1. hexagonal RbMgF3 in P6_3/mmc: r²SCAN strongest IR peak position 443 cm⁻¹, integrated molar absorption coefficient of the strongest IR band 372 km/mol, sum of IR intensities 1094 km/mol, ωLO,max 535 cm⁻¹
2. MoGeO4 in Pmmm: HSE06 max. atomic spin moment ms 1.202 Bohr magnetons
3. Co2Pt3Cu7 in Cmmm: EAM (force field) Voigt–Reuss–Hill shear modulus 52.28 GPa, Hill-averaged Young's modulus 141.8 GPa, maximum zone-centre vibrational frequency of the computational cell 273.8 cm⁻¹, ΔE_mix vs. Cmmm Co5Cu7 and Cmmm Pt5Cu7 -29.45 meV/atom, Poisson's ratio from the Hill-averaged bulk and shear moduli 0.356, aggregate compressional wave velocity VP 4.187 km s⁻¹
4. AgTiF6 in P-1, at 300 K: r²SCAN phonon thermal conductivity along the a axis 2.1 W/m·K, κL,b 1.8 W/m·K, c-axis lattice thermal conductivity 2.1 W/m·K
5. Rb2BaNb2O7 in C2/m: r²SCAN mean Bader atomic volume of rubidium 24.5 Å3, mean Bader atomic volume of barium 20.8 Å3, mean Bader atomic volume of niobium 9.1 Å3, mean Bader atomic volume of oxygen 14.0 Å3
6. SrV(PO4)2(11-1) slab in C2/m, O termination above half a layer of Sr and PO: r2SCAN+U magnetic moment within the atomic spheres of the uppermost V atoms 0.78 Bohr magnetons
7. ScInO3 in R-3, (01-12) surface: r²SCAN surface ionisation energy 5.93 eV
8. Gd2Ir2Cu in Immm: r²SCAN E_form -0.66 eV per atom
9. Pd8Pt2Al in C2/m: r²SCAN Vzz(Al) -0.29 ×10²¹ V/m², η of the EFG at Al 0.03, magnitude of the Al quadrupole coupling constant 1.02 MHz, highest-frequency Al NQR line 0.306 MHz
10. Ti3AsN in Cmcm: r²SCAN C11 290 GPa, C12 133 GPa, C13 127 GPa, C22 235 GPa, C23 136 GPa, C33 378 GPa
11. GaAl4BP6 in Cm, +3% uniaxial strain along [010], other dimensions held: GW (G0W0 from PBEsol) calculated VBM–CBM gap 1.76 eV
12. RbIn2TlSe4 in P-6m2: WC (remark: doubtful: the result may owe much to the strain of another method's geometry) effective mass of electrons 0.11 m0
13. Ca2IrAuN in P4/mmm: r²SCAN magnitude of the N quadrupole coupling constant 1.81 MHz, highest-frequency N NQR line 1.36 MHz
14. W2C(010) on top of GdGaO3(110): r2SCAN+rVV10 shortest interfacial contact distance 1.97 Å, potential step due to the interface dipole 0.91 eV
15. Ba3Zn4Sn4 in Immm: r²SCAN shear modulus 29.3 GPa, Young's modulus E 71.7 GPa, Poisson ratio (ν) 0.22, mass per unit volume 6.01 g/cm³, bulk modulus B 42.3 GPa, universal anisotropy index (5G_V/GR + KV/KR − 6) 0.15
16. PtP2O6 in Pmna, at 600 K: r²SCAN cubic anharmonic force as a percentage of the harmonic force at classical thermal displacements 18, 4ph percentage of the scattering rate of heat-carrying modes 24, percentage of lattice thermal conductivity from wave-like tunnelling 4